Simulation summary

Nb6RhC4 [Cmcm, #63] by r2SCAN => hyperbolic bandwidth 0.00 eV, average imaginary part of the interband relative permittivity (800–2500 nm) 50
EuAu2Al2 [P4/nmm, #129] by r2SCAN => density of states at the Fermi level 0.64 per eV per atom
MgZnCd2Te4 [Cm, #8], +1.5% (010) biaxial strain by PBEsol => lowest zone-centre optic mode frequency (negative when imaginary) 31.46 cm^-1
SbNO2F6 [Cmmm, #65], external pressure of 2 GPa by HSE06+D3 => absorption edge at α = 10 μm⁻¹ 6.834 eV, reflectivity R(λ = 589 nm) 3.694 %, n at 589 nm 1.476, Im(ñ) at 589 nm 0.000, n at 193 nm 1.675, Im(ñ) at 193 nm 0.056
La4BiSb2P [P2/m, #10] by r2SCAN+rVV10 => ρλ product along the least favorable axis 306 ×10⁻¹⁶ Ω m²
KPrS2 [R-3m] by r2SCAN+rVV10 => single-axis rms displacement u_rms (K, 298 K) 0.123 angstrom, single-axis rms displacement u_rms (Pr, 298 K) 0.089 angstrom, single-axis rms displacement u_rms (S, 298 K) 0.096 angstrom
lanthanum diselenide [P4/nmm, #129], p-type carriers by r2SCAN + SOC (remark: The undoped crystal's own electrons and holes change the coefficient by 10 μV/K or more up to 10²⁰ per cm³ at 300 K, up to 10²¹ at 600 K and up to 10²¹ at 900 K, and the second set's often at heavier doping and lower temperature too. Those values hang on the overlap, and on giving electrons and holes the same relaxation time. r2SCAN can close a real gap) => thermoelectric power at 300 K and a carrier density of 1e+18 cm⁻³ 1 μV/K, thermoelectric power at 300 K and a carrier density of 1e+19 cm⁻³ 1 μV/K, thermoelectric power at 300 K and a carrier density of 1e+20 cm⁻³ 1 μV/K
film of Ti2AlC (0001) on Zr3Ge (110) by r2SCAN+rVV10 => work of separation per unit area 3.59 J m-2, d_min (film–substrate) 2.75 angstrom, contact potential Vc 0.60 eV
Li4Ca(BO3)2 [Pnnm], N on O's site, site 4g at 0.25 0.86 0 by r2SCAN with HSE06 band edges => transition level ε(+1/0) measured from the VBM 0.78 eV, transition level ε(+1/0) measured down from the CBM 5.90 eV, transition level ε(0/-1) measured from the VBM 3.22 eV, transition level ε(0/-1) measured down from the CBM 3.46 eV
PbSnCl4 [P2_1/c, #14] by r2SCAN+rVV10 => chlorine 3p occupation number per atom 5.5, VBM-referenced center of mass of the occupied Cl 3p partial DOS -2.82 eV
RhSi3P3 [P1, #1] by r2SCAN + SOC => valence-band spin splitting 5 meV, conduction-electron spin splitting 10 meV
Bi4As2Se3 [P-3m1, #164], -3% strain applied along the [1-100] axis by rVV10 => V/N 28.9 Å^3/atom
SnZnSSe [P3m1, #156], +3% (0001) biaxial strain by HSE06 => calculated band gap 1.21 eV
PbMnO3 [P2/c] by r2SCAN+U+rVV10 => average Pb Bader charge 1.39 e, average Mn Bader charge 1.94 e, average O Bader charge -1.11 e
Na2CdGeO4 [I-42m] by HSE06 => calculated band gap 3.55 eV
Rh5PtAu2Zn4 [I4/mmm] by PBEsol => near-Fermi-level density of states (DOS, window half-width ≈ 0.4 eV) 0.962 states/eV per atom, Voigt–Reuss–Hill shear modulus 63.01 GPa, VRH-averaged elastic modulus E 171.6 GPa, highest zone-center phonon frequency of the computed cell 248.8 cm^-1, formation energy referenced to the P4/mmm phases of Pt3AuZn2 and Rh3AuZn2 -4.628 meV/atom, VRH Poisson's ratio 0.362
Sr2BiAlS5 [Cmc2_1, #36] by r2SCAN => spontaneous polarisation 26.9 μC cm⁻², upper bound on the polarization switching barrier 191 meV/atom, polar double-well depth (upper bound) 156 meV/atom, upper bound on the theoretical polarization switching field 116 MV/cm, nonpolar reference energy per atom above the polar state 156 meV/atom
La8Co2In [C2/m, #12] by r2SCAN => ⟨μ_spin(Co)⟩ within atomic spheres 0.45 Bohr magnetons
Na4ZrSe4 [P42/nmc] by r2SCAN+rVV10 => V/N 27.0 Å^3/atom
Pt7In [Fm-3m, #225] by r2SCAN => volume-normalized absorption cross section of a small nanosphere in water (400–700 nm) 17 μm²/μm³, volume-normalized absorption cross section of a small nanosphere in water (700–1350 nm) 2.5 μm²/μm³
a-LaAlO (atomic ratio La:Al:O = 20:20:60), Zn_{Al}, mean of the individual site values by HSE06 (remark: this method failed its lab check; a learned potential made the glass) => transition level ε(0/-1) measured from the VBM 0.99 eV, transition level ε(0/-1) measured down from the CBM 4.28 eV
WC-type NbN [P-6m2], at 5 GPa by PBEsol (remark: without LO-TO splitting) => maximum zone-center phonon frequency (no LO-TO splitting) 566 cm^-1
a-SiLaYOx (Si:La:Y = 47:27:26) by a learned potential => mass density 4.334 g/cm³, total atom concentration 70.255 atoms/nm³, mean coordination of the cations 5.598
film of Sn (101) on NbP (101) by r2SCAN+rVV10 => work of separation per unit area 1.95 J m-2, d_min (film–substrate) 2.64 angstrom, contact potential Vc -0.44 eV